Formula, Symmetry, Case, Theory, Result, experimental value
Cu3Se2, P-42_1m, -, r2SCAN meta-GGA, calculated density 6.67 g/cc; signed distance to the hull of all other phases (positive above) -38 meV atom⁻¹; atomisation energy per atom 3.54 eV atom⁻¹; density of states at the Fermi energy 0.77 per eV per atom, "density = 6.604 g/cm³ (umangite, tetragonal, 298 K, natural mineral)"
ZrNi2Si2, I4/mmm, -, GGA-PBE, calculated density 6.35 g/cc; signed distance to the hull of all other phases (positive above) -51 meV atom⁻¹; atomisation energy per atom 5.79 eV atom⁻¹; density of states at the Fermi energy 0.56 per eV per atom, -
CsNi2S4, R-3m, -, GGA-PBE, calculated density 3.84 g/cc; signed distance to the hull of all other phases (positive above) 91 meV atom⁻¹; atomisation energy per atom 3.69 eV atom⁻¹; density of states at the Fermi energy 0.71 per eV per atom, -
CsAu3Cd4, P4/mmm, -, r2SCAN+rVV10, calculated density 9.68 g/cc; signed distance to the hull of all other phases (positive above) 49 meV atom⁻¹; atomisation energy per atom 2.37 eV atom⁻¹; density of states at the Fermi energy 0.35 per eV per atom, -
LiMnSb, F-43m, -, r2SCAN meta-GGA, calculated density 4.53 g/cc; atomisation energy per atom 2.91 eV atom⁻¹, -
WNbC, R3m, -, GGA-PBEsol, calculated density 12.29 g/cc; average nearest-neighbor distance ⟨dNN⟩ 2.128 Å; length of lattice vector a 3.031 Å; unit-cell parameter c 14.71 Å; average Nb-site bond length (3 nearest neighbors) 2.168 Å, -
Li8Co3S8, R3m, -, r2SCAN meta-GGA, calculated density 2.39 g/cc; signed distance to the hull of all other phases (positive above) 154 meV atom⁻¹; atomisation energy per atom 3.65 eV atom⁻¹; density of states at the Fermi energy 0.35 per eV per atom, -
ZrNi2S, P6_3/mmc, -, GGA-PBE, calculated density 7.18 g/cc; signed distance to the hull of all other phases (positive above) 334 meV atom⁻¹; atomisation energy per atom 5.21 eV atom⁻¹; density of states at the Fermi energy 0.08 per eV per atom, -
Mg2MnCu3, R-3m, -, r2SCAN meta-GGA, calculated density 5.42 g/cc; atomisation energy per atom 3.11 eV atom⁻¹; density of states at the Fermi energy 0.51 per eV per atom, -
YPdH3, P-6m2, -, r2SCAN meta-GGA, calculated density 5.62 g/cc; signed distance to the hull of all other phases (positive above) 123 meV atom⁻¹; atomisation energy per atom 3.56 eV atom⁻¹, -
Na4CuO4, P-1, -, r2SCAN meta-GGA, calculated density 3.01 g/cc; atomisation energy per atom 3.35 eV atom⁻¹, -
Fe4N3, R-3m, -, r2SCAN meta-GGA, calculated density 5.85 g/cc; signed distance to the hull of all other phases (positive above) 132 meV atom⁻¹; atomisation energy per atom 4.72 eV atom⁻¹; density of states at the Fermi energy 0.35 per eV per atom, -
KLiMgCl4, I-4, -, r2SCAN+rVV10, calculated density 1.89 g/cc; signed distance to the hull of all other phases (positive above) 97 meV atom⁻¹; atomisation energy per atom 3.52 eV atom⁻¹, -
NaAlGeO4, Pmc2_1, -, r2SCAN meta-GGA, calculated density 4.79 g/cc; signed distance to the hull of all other phases (positive above) 31 meV atom⁻¹; atomisation energy per atom 5.25 eV atom⁻¹, -
Ni2MnF6, P4_2/mnm, -, PBE+U, calculated density 4.22 g/cc, -
NaCo2Mo2O10H3, C2/m, -, r2SCAN+U, calculated density 4.07 g/cc; signed distance to the hull of all other phases (positive above) -25 meV atom⁻¹, -
Ba6Ni5O15, R32, -, r2SCAN meta-GGA, calculated density 6.22 g/cc; signed distance to the hull of all other phases (positive above) 11 meV atom⁻¹; atomisation energy per atom 5.03 eV atom⁻¹, -
LaPd2Ga2, I4/mmm, -, r2SCAN meta-GGA, calculated density 8.278 g/cc; average nearest-neighbor distance ⟨dNN⟩ 2.691 Å; length of lattice vector a 4.418 Å; unit-cell parameter c 10.10 Å; average Ga-site bond length (5 nearest neighbors) 2.540 Å, -
MnSiTeO6, P-31c, -, r2SCAN+U+rVV10, calculated density 5.30 g/cc; signed distance to the hull of all other phases (positive above) 42 meV atom⁻¹, -
Zr2OsB6, Pbam, spin-unpolarized, r2SCAN meta-GGA, calculated density 8.24 g/cc; atomisation energy per atom 7.04 eV atom⁻¹; density of states at the Fermi energy 0.193 per eV per atom, -
LuAlF6, Pn-3, -, r2SCAN meta-GGA, calculated density 4.49 g/cc; signed distance to the hull of all other phases (positive above) 30 meV atom⁻¹; atomisation energy per atom 5.75 eV atom⁻¹, -
KNaCuAs, Pmma, -, r2SCAN meta-GGA, calculated density 3.41 g/cc; signed distance to the hull of all other phases (positive above) 38 meV atom⁻¹; atomisation energy per atom 2.59 eV atom⁻¹, -
Cs2HgS2, I4/mmm, -, GGA-PBE, calculated density 3.94 g/cc; signed distance to the hull of all other phases (positive above) -113 meV atom⁻¹; atomisation energy per atom 2.45 eV atom⁻¹, -
potassium amide (KNH2), P2_1/m, -, r2SCAN meta-GGA, calculated density 1.75 g/cc; signed distance to the hull of all other phases (positive above) -102 meV atom⁻¹; atomisation energy per atom 3.00 eV atom⁻¹, density = 1.64 g/cm³ (298 K)